Calculated properties

crystal & space group & method & volume of the unit cell [Å³] & number of formula units Z \\
\hline
Mn$_{2}$MoO$_{6}$ & Pbcn, #60 & r2SCAN & 373.0 & 4 \\